| compound | symmetry | theory | remark | r2SCAN H₂O* dissociation barrier [eV] | DFT-r2SCAN reaction barrier for H₂O dissociation starting from the free molecule and clean surface [eV] | r2SCAN dissociative adsorption energy of H₂O (adjacent fragments) [eV] | ETS(H₂O dissociation, r²SCAN) [eV] |
|---|---|---|---|---|---|---|---|
| hexagonal InTaSe₂(0001) slab | P6̄m2 | r2SCAN | on the In side of (0001), next to In | 1.37 | 1.24 | 0.41 | 1.241 |